| Compound | Symmetry | Case | Theory | Result |
|---|---|---|---|---|
| La-Rh-Ir compound La$_{9}$Rh$_{4}$Ir$_{2}$ | #165 | - | DFT (r2SCAN) | E above hull 27 meV per atom; atomization energy per atom 5.46 eV atom⁻¹; electronic DOS g(E$_{F}$) 0.48 per eV per atom; band value of the electronic specific heat coefficient 17.1 mJ/(mol K²); ρ$_{calc}$ 7.64 g/cm³; E$_{form}$ (SOC) -0.684 eV atom⁻¹ |
| titanium germanide (Ti$_{2}$Ge) | #140 | at the lattice parameters of Hf$_{2}$Ge | PBEsol+DMFT | γ$_{el}$ 5.679 mJ/(mol K²) |